| Crystal | Symmetry | Theory | Result |
|---|---|---|---|
| Li5O5Ta | C2/m | the Bethe-Salpeter equation (on r²SCAN's bands) | BSE-calculated electron–hole binding energy of the lowest-lying spin-singlet exciton 1.228 eV; total oscillator strength of the first bright excitonic transition 0.29 per nm³; oscillator strength of the first bright exciton along its strongest polarization direction 0.9 per nm³; E(S1) − E(T1) 128.2 meV |
| NS3Sm3 | Pnma | the Bethe-Salpeter equation (on r²SCAN's bands) | BSE-calculated electron–hole binding energy of the lowest-lying spin-singlet exciton 0.123 eV; energy spacing from the lowest singlet exciton (S1) to the first nondark one 123 meV |
| monoclinic indium tantalate | - | the Bethe-Salpeter equation (on r²SCAN's bands) | BSE-calculated electron–hole binding energy of the lowest-lying spin-singlet exciton 0.748 eV; E(S1) − E(T1) 119.9 meV; oscillator strength of the first bright exciton along its strongest polarization direction 0.4 per nm³; total oscillator strength of the first bright excitonic transition 0.136 per nm³; energy spacing from the lowest singlet exciton (S1) to the first nondark one 106 meV; first bright exciton energy above S1 106 meV |